Computed values

DFT-r2SCAN run on P2TeO7 in P-1 finished: B/G ratio = 1.17, speed of longitudinal sound waves = 4.14 km s⁻¹, shear sound velocity = 2.62 km s⁻¹, average sound velocity = 2.88 km s⁻¹, Debye temperature = 360 K, minimum phonon thermal conductivity = 0.92 W m⁻¹ K⁻¹
PBEsol with the coupling to phonons run on TiNb4 in I4/m finished: Sommerfeld coefficient = 48.23 mJ/(mol K²)
DFT-r2SCAN run on Ca2Pt4Si3Sb in P-4m2 finished: DOS at the Fermi level = 0.39 per eV per atom
revPBE+D3 run on stibnite Sb2S3 in Pnma finished: elastic stiffness constant C33 = 71.7 GPa, elastic stiffness constant C44 = 40.1 GPa, elastic stiffness constant C66 = 14.8 GPa
optB88-vdW run on L10 AuCu in P4/mmm, [001] axis strained uniaxially by -2.4% finished: lowest q = 0 optical phonon frequency ν_opt (minus sign if imaginary) = 139.0 cm^-1
r2SCAN+U run on Mg7NiO8 in P4/mmm, T/K = 300 finished: cubic-to-harmonic force ratio in percent at classical thermal displacements = 13, percentage of the inverse lifetime of heat-carrying phonons due to four-phonon collisions = 5
r2SCAN+rVV10 run on C29H33BNO2P in P1 finished: energy above the hull (EAH) = 217 meV/atom, cohesive energy of the solid = 4.87 eV per atom, ρ = 1.26 g/cm^3
DFT-HSE06 run on PbLaAuSeTe2 in Cmcm finished: ρ = 8.175 g/cm^3, ⟨dNN⟩ = 2.871 angstrom, cell length a = 4.380 angstrom, unit-cell parameter b = 14.74 angstrom, c-axis lattice parameter = 11.04 angstrom, avg. NN distance at the Au site (4 neighbors) = 2.742 angstrom
DFT-HSE06 run on FeGaF5 in C2/m finished: computed Eg^dir = 3.78 eV
DFT (LDA) run on C14H10B2Cl4O4 in P-1 (remark: doubtful: it includes the strain energy of another functional's geometry) finished: formation energy per atom = -0.52 eV per atom
DFT-r2SCAN run on Sr7CdGa16Te16Se16 in P2, (100) surface finished: specific surface energy = 0.27 J/m2
DFT-r2SCAN run on Heusler Co2FeSi, (210) surface finished: specific surface energy = 2.68 J/m2
r2SCAN+rVV10 with HSE06 band edges run on P2S7 in P2_1/c, F atom occupying a S lattice site, Wyckoff 4e, x = 0.45, y = 0.1, z = 0.62 finished: FWHM at 300 K of the luminescence from hole capture by a centre of charge -1 = 0.46 eV
DFT-r2SCAN run on Hf5Co2Au in I4/mcm finished: computed Eg = 0.00 eV
r2SCAN+rVV10 run on β-K2SO4-type Rb2ZnBr4 finished: energy above the hull (EAH) = 0.0 meV/atom, cohesive energy of the solid = 2.95 eV per atom, ρ = 3.87 g/cm^3
DFT-r2SCAN run on Sc2Ag3In3 in Pmmm finished: R(450 nm) = 44 %, R(550 nm) = 48 %, R(633 nm) = 53 %, R(650 nm) = 54 %
r2SCAN+rVV10 run on NaGaSn2Cl6 in R3 finished: CBM effective mass = 1.50 m_0
r2SCAN with HSE06 band edges run on AgCoO2 in P6_3/mmc, F atom occupying an O lattice site, Wyckoff 4e, x = 0, y = 0, z = 0.09 (remark: further charges may be stable) finished: number of singly occupied orbitals in the +1 charge state = 0.00, number of singly occupied orbitals in the 0 charge state = 1
DFT-r2SCAN run on half-Heusler MnAuSb finished: Mn 3d electron count per atom (filled states) = 5.4, mean energy of the filled manganese 3d states measured from the Fermi level = -4.18 eV, Au 5d electron count per atom (filled states) = 9.6, mean energy of the filled gold 5d states measured from the Fermi level = -6.22 eV, Sb 5s electron count per atom (filled states) = 1.8, mean energy of the filled antimony 5s states measured from the Fermi level = -10.41 eV
HSEsol run on Ga3AlP3N in Pmm2 finished: computed Eg = 0.53 eV
DFT-r2SCAN run on Bi2CdO4 in I4_1/amd finished: valence-band hole effective mass within the ab plane = 13 m_0, hole effective mass along the c axis = 10 m_0
r2SCAN+U run on KCuPO4 in Cmce finished: critical temperature for antiferromagnetic order = 21 K, magnetic transition temperature from mean-field theory (MFT) = 107 K, Weiss temperature θW = -100 K, magnon band width = 57 meV, maximum magnon velocity = 29 km s⁻¹, lowest magnon propagation speed = 0.88 km s⁻¹
DFT-r2SCAN run on Ni3C in R-3c finished: small-sphere absorption in water over the 400–700 nm range = 16 μm²/μm³, small-sphere absorption in water over the 700–1350 nm range = 5.8 μm²/μm³
DFT-r2SCAN run on Pd5Ag4Zn in P4/mmm finished: mean ε2 over 800–2500 nm (interband only, no Drude term) = 16
DFT-r2SCAN run on YCu3Be2 in P6/mmm, spin-orbit: if heavy finished: ρel-ph (T = 300 K, lowest-resistivity direction) = 16.30 μΩ cm, ρ_max/ρ_min over crystal directions = 1.03, phonon contribution to the resistivity at 77 K from Ziman's formula with the r2SCAN functional and any spin-orbit coupling (SOC) correction = 3.03 μΩ cm, d ln ρe-ph/dT at T = 300 K (r2SCAN, SOC-corrected where applicable) = 0.367 % per K, τ_Drude (300 K, r2SCAN, SOC-corrected where applicable) = 6.3 fs, unscreened free-carrier plasma energy (r2SCAN meta-GGA, any SOC correction included) = 6.83 eV
DFT-PBEsol run on V2CP2 in P63/mmc, (0001) surface finished: specific surface energy = 1.11 J/m2
DFT-r2SCAN run on NiCuIn3 in Imma finished: resistivity × MFP, worst axis = 25.9 ×10⁻¹⁶ Ω m²
r2SCAN+rVV10 run on C6H9NO5S in P2_1 finished: stiffness coefficient c44 = 9.8 GPa, stiffness coefficient c55 = 6.5 GPa, stiffness coefficient c66 = 6.6 GPa, stiffness coefficient c15 = -0.5 GPa, stiffness coefficient c25 = -0.9 GPa, stiffness coefficient c35 = -4.4 GPa
rev-vdW-DF2 run on RuAu2O5 in I4mm finished: V/N = 14.0 Å3/atom
DFT-r2SCAN run on YAg5Zn7 in Imm2 finished: unscreened intraband plasma energy = 4.56 eV, minimum unscreened plasma energy over polarizations = 4.36 eV, first (lowest) plasmon energy = 9.78 eV, localized surface plasmon resonance quality factor −ε1/ε2 at 633 nm = 1.8, total solar absorptance of an opaque surface = 22 %, fraction of daylight transmitted by a 10-nm-thick film = 38 %
DFT-r2SCAN run on W32Mo2N35 in Cmmm finished: formation energy per atom = -0.46 eV per atom
DFT-r2SCAN run on SrCuSi in P-6m2 finished: unscreened intraband plasma energy = 4.91 eV, minimum unscreened plasma energy over polarizations = 1.68 eV, first (lowest) plasmon energy = 3.09 eV, threshold photon energy ħω_ib for interband absorption = 0.43 eV, width of the transparency window above the plasmon = 0.00 eV, localized surface plasmon resonance quality factor −ε1/ε2 at 633 nm = 0.77